{"formula": "AgHgVO4", "sg": "C2", "xc": "r2SCAN", "max. electronic part of the linear EO coefficient r [pm/V]": 1.80}